Formula & Symmetry & Method & Remark & Electronic DOS in a window of about ±0.4 eV centered on the Fermi energy [states/eV per atom] \\
\hline
cubic Co$_2$LiGe & Fm$\bar{3}$m & HSE06 & doubtful: the average over energy may be far from the value at the Fermi level itself, and can even change the other way & 0.252 \\